First-principles data

formula	symmetry	functional	result	observed
cubic Hf3NbO	Pm-3m, No. 221	r2SCAN	shear modulus 82 GPa; Young's modulus 210 GPa	-
tetragonal Mg2NiIr3Ge4	P-4m2, No. 115	r2SCAN	shear modulus 35.5 GPa; Young's modulus 98.6 GPa; Poisson ratio 0.39; density 9.88 g/cm³; hydrostatic bulk modulus 143 GPa; universal anisotropy index 0.72	-
MgZrF6	Fm-3m	r2SCAN	shear modulus 39.5 GPa; Young's modulus 102 GPa; Poisson ratio 0.29; density 3.00 g/cm³; hydrostatic bulk modulus 81.5 GPa; universal anisotropy index 3.1	-
monoclinic NiIrTe4	P2/m, No. 10	r2SCAN+rVV10	shear modulus 29.6 GPa; Young's modulus 75.7 GPa; Poisson ratio 0.28; density 8.91 g/cm³; hydrostatic bulk modulus 50.7 GPa; universal anisotropy index 1.4	-
monoclinic Ba2CeThO6	P21/c, No. 14	r2SCAN	shear modulus 51 GPa; Young's modulus 134 GPa	-
Sr2Pd4Ge3As	P-4m2	r2SCAN	shear modulus 29.6 GPa; Young's modulus 80.3 GPa; Poisson ratio 0.36; density 7.45 g/cm³; hydrostatic bulk modulus 93.1 GPa; universal anisotropy index 0.64	-
MnIn16GeAs6Se36	P1	r2SCAN+rVV10	shear modulus 11 GPa; Young's modulus 30 GPa	-
rhombohedral AgSb15Si16Te48	R3, No. 146	r2SCAN+rVV10	shear modulus 13 GPa; Young's modulus 33 GPa	-
orthorhombic Y2NpO6	Immm, No. 71	r2SCAN+rVV10	shear modulus 81 GPa; Young's modulus 213 GPa	-
tetragonal Ta2Si (ditantalum silicide)	I4/mcm, No. 140	r2SCAN	shear modulus 125 GPa; Young's modulus 317 GPa	-
BaCa3F8	Pm-3m	r2SCAN	shear modulus 34.9 GPa; Young's modulus 91.3 GPa; Poisson ratio 0.31; density 3.78 g/cm³; hydrostatic bulk modulus 79.5 GPa; universal anisotropy index 0.32	-
cubic AgScS2	Fd-3m, No. 227	r2SCAN+rVV10	shear modulus 27 GPa; Young's modulus 74 GPa	-
tetragonal ordered Sr2CuW0.5Mo0.5O6	P4/m, No. 83	r2SCAN	shear modulus 60.0 GPa; Young's modulus 158 GPa; Poisson ratio 0.31; density 6.37 g/cm³; hydrostatic bulk modulus 139 GPa; universal anisotropy index 0.46	-
monoclinic In2GaF5	C2/c, No. 15	r2SCAN+rVV10	shear modulus 7.5 GPa; Young's modulus 20.1 GPa; Poisson ratio 0.34; density 4.93 g/cm³; hydrostatic bulk modulus 19.9 GPa; universal anisotropy index 5.8	-
Y4SnN3	P63/mmc	r2SCAN	shear modulus 85.8 GPa; Young's modulus 210 GPa; Poisson ratio 0.22; density 6.08 g/cm³; hydrostatic bulk modulus 126 GPa; universal anisotropy index 0.01	-
rhombohedral Ti8C3N	R-3m, No. 166	r2SCAN	shear modulus 67 GPa; Young's modulus 175 GPa	-
trigonal La3Al5SiO14	P3, No. 143	r2SCAN	shear modulus 47 GPa; Young's modulus 124 GPa	-
Y4CuGe8	Pmm2	r2SCAN	shear modulus 53.0 GPa; Young's modulus 131 GPa; Poisson ratio 0.24; density 6.24 g/cm³; hydrostatic bulk modulus 82.4 GPa; universal anisotropy index 0.28	-
tetragonal Ag2BeSiS4	I-4, No. 82	r2SCAN	shear modulus 23.5 GPa; Young's modulus 63.7 GPa; Poisson ratio 0.36; density 4.14 g/cm³; hydrostatic bulk modulus 73.8 GPa; universal anisotropy index 0.49	-
tetragonal CaBe2N2	I4/mcm, No. 140	r2SCAN	shear modulus 70 GPa; Young's modulus 176 GPa	-
BaRhCu	Imma	r2SCAN+rVV10	shear modulus 24 GPa; Young's modulus 67 GPa	-
trigonal NaZr2TiSe6	P-31m, No. 162	r2SCAN	shear modulus 17 GPa; Young's modulus 42 GPa	-
tetragonal Ta2B (ditantalum boride)	I4/mcm, No. 140	r2SCAN	shear modulus 193 GPa; Young's modulus 465 GPa; Poisson ratio 0.20; density 15.2 g/cm³; hydrostatic bulk modulus 261 GPa; universal anisotropy index 0.06	density = 15.2 g/cm³ (tetragonal)
trigonal Sr3Ga2Ge4O14 (strontium gallium germanate)	P321, No. 150	PBEsol	shear modulus 50 GPa; Young's modulus 130 GPa	-